First-principles data

Mg2HgZnO4 (space group P4mm); PBEsol; conventional cell volume: 90.02 Å³; number of atoms in the cell: 8
BaPd2P2 (space group P4/mmm, #123); vdW-DF-C09; conventional cell volume (5 atoms): 99.41 Å³
Hg2SnPbAs4 (space group I-42m, #121); LDA; conventional cell volume (16 atoms): 447.2 Å³
AlGaPSb (space group Pm, #6); PBEsol+D3(BJ); conventional cell volume: 189.1 Å³; number of atoms in the cell: 8; volume per atom: 23.64 Å³
HfSnS4 (space group P-3m1, #164); rev-vdW-DF2; conventional cell volume (6 atoms): 135.8 Å³; volume per atom: 22.63 Å³
cubic perovskite BaSiO3; PBEsol; conventional cell volume (5 atoms): 53.82 Å³
Sc3Co2Pd4Sn3 (space group I4/mmm, #139); r2SCAN; conventional cell volume (24 atoms): 401.3 Å³; volume per atom: 16.72 Å³
RbKFe2F8 (space group Pmmn, #59); PBE+U; conventional cell volume: 373.9 Å³; number of atoms in the cell: 24